DFT results

According to r2SCANh, LiMo3Se3 (P-3) has a unit cell volume of 296.4 Å³, a number of formula units Z of 2 and a volume per atom of 21.17 Å³.
At the PET-OMAD-S (machine-learned potential) level, cubic InGa₃Sb₄ (P4̄3m) shows a unit-cell volume (8 atoms) of 240.0 Å³.